| formula | space group | functional | result |
|---|---|---|---|
| Ca6S5 | C2/m | r2SCAN+rVV10 | cell volume V 543.0 Å³; number of formula units Z 2 |
| HoTaN2 | R-3m | DFT (r2SCAN) | unit cell volume (hexagonal axes, Z = 3) 144.0 Å³; volume per atom 12.00 Å³ |
| YCoRuP2 | #119 | DFT (r2SCAN) | unit cell volume (10 atoms) 145.3 Å³; volume per atom 14.53 Å³ |
| NbN | Fm-3m | TM | volume of the conventional unit cell 85.37 Å³; number of atoms in the cell 8; volume per atom 10.67 Å³ |
| C14H13NO6Zn | #2 | r2SCAN+rVV10 | volume of the unit cell (Z = 2) 649.6 Å³; volume per atom 9.280 Å³ |
| FeSi-type RuSi | - | SCAN | unit cell volume (8 atoms) 102.1 Å³ |
| AgTaF6 | #132 | r2SCAN0+SOC | unit cell volume 235.5 Å³; number of formula units Z 2; volume per atom 14.72 Å³ |
| Sc6SeS5 | #12 | DFT (r2SCAN) | cell volume 435.1 Å³; number of formula units Z 2; volume per atom 18.13 Å³ |
| CsI | Fm-3m | DFT (r2SCAN) | conventional cell volume 473.0 Å³; number of atoms in the cell 8; volume per atom 59.13 Å³ |
| MgCoIrSn | #216 | MACE-MPA-0 (machine-learned potential) | unit cell volume (Z = 4) 245.9 Å³ |
| TeO2 | #43 | hybrid DFT (HSE06) | cell volume V (24 atoms) 393.1 Å³ |
| LaPtGe3 | #107 | DFT (r2SCAN) | conventional cell volume 203.0 Å³; number of atoms in the cell 10 |
| BaPbTi2O6 | P4/mmm | SevenNet-l3i5 (machine-learned potential) | volume of the conventional unit cell 128.3 Å³; number of atoms in the cell 10 |
| Li2BaSnTe4 | I-42m | r2SCAN+rVV10 | unit cell volume (Z = 2) 531.4 Å³ |
| SiGe | #53 | GFN1-xTB (tight binding) | unit-cell volume 184.3 Å³; number of atoms in the cell 8; volume per atom 23.04 Å³ |
| Sc4P2SbAsO16 | Immm | hybrid DFT (HSE06) | unit-cell volume 494.3 Å³; number of formula units Z 2 |